First-principles data

Calculations on FeGe₂O₄ (Imma, no. 74) with r²SCAN+U yield an average net Bader charge per Fe atom of 1.44 e, an average net Bader charge per Ge atom of 1.89 e and an average net Bader charge per O atom of -1.31 e.

With r2SCAN, we obtain for wolframite-type ScNbO₄ (001) (terminated by O over O and ScNb) a specific surface energy of 1.42 J m-2.